Computed values

Q: What does DFT-r2SCAN give for WGd₂O₆ (space group #19)?
A: The net spin moment is 0.00 μB per atom.

Task: estimate the r²SCAN+rVV10 result for SnSbTe₂ (space group #123).
Answer: perceptual lightness L* 90, a* 0.00, CIE b* 1 and CIELAB chroma 2